Simulation summary

formula & space group & method & result \\
\hline
TaNbO$_{4}$Cl$_{2}$ & Pm, no. 6 & HSE06+D3 & magnetization M 0.00 μ_B/atom \\
NiZnSb$_{2}$ & P$\bar{3}$m1, no. 164 & r²SCAN & magnetization M 0.00 μ_B/atom \\
KIr$_{2}$As$_{2}$ & I4/mmm, no. 139 & r²SCAN & electron-phonon resistivity at 300 K 29.9 μΩ-cm \\
RaZn$_{2}$P$_{2}$ & P$\bar{3}$m1, no. 164 & r²SCAN & theoretical E$_{gap}$ 0.89 eV \\
Cs$_{2}$KMoF$_{6}$ & Fm$\bar{3}$m, no. 225 & r2SCAN+U & V/N 19.6 Å3/atom \\
TiNiAs & Pnma, no. 62 & PBEsol & heat of formation -0.85 eV/atom \\
AtO$_{3}$H & P2$_{1}$2$_{1}$2$_{1}$, no. 19 & r2SCAN+D4 & density 7.83 g/cm3; formation energy with respect to competing phases 5 meV per atom \\
LuCuTeSe & P3m1, no. 156 & r2SCAN, of the electrons alone & real part of the refractive index 3.057; birefringence 0.190 \\
RbI$_{2}$O$_{5}$F & Pc, no. 7 & r2SCAN+rVV10 & static dielectric constant ε$_{0}$ 8.2 \\
nordenskiöldine (CaSn(BO$_{3}$)$_{2}$) & - & r²SCAN & slope of wavenumber versus pressure for the highest mode at the Brillouin zone centre 5.19 cm⁻¹ per GPa; mode Grüneisen parameter of the highest-frequency zone-center phonon 0.51; pressure shift rate dν/dP of the highest-wavenumber Raman band 5.49 cm⁻¹ per GPa; γ$_{min}$ for Γ-point modes with ω > 50 cm⁻¹ -0.26; bulk modulus from hydrostatic compression 122 GPa; maximum phonon frequency ω$_{max}$ at the Gamma point (no NAC) 1241 cm⁻¹ \\
KLi$_{2}$Br$_{3}$ & Cmc2$_{1}$, no. 36 & HSE06 & theoretical E$_{gap}$ 5.59 eV \\
Ti7C & P3m1 & r²SCAN & magnetization M 0.00 μ_B/atom \\